crystal, symmetry, functional, result
tetragonal BaNi₂Sn₂O₇, I4/mmm, r2SCAN+U and HSE06, frequency of the most intense IR-active phonon 409 cm⁻¹; intensity of the strongest IR band 2021 km/mol; total intensity of the IR-active modes 8376 km/mol; highest LO frequency of the IR-active modes 778 cm⁻¹
tetragonal Ti₂Ir, I4/mcm, AM05, lowest q = 0 optical phonon frequency ν_opt (minus sign if imaginary) 68.47 cm⁻¹
tetragonal PdAuZnAl, P4mm, DFT-r2SCAN, calculated band-gap energy (incl. SOC) 0.00 eV
alpha-zirconium nitride chloride, -, r2SCAN+rVV10, shortest Zr–N bond length 2.14 Å; shortest Zr–Cl bond length 2.61 Å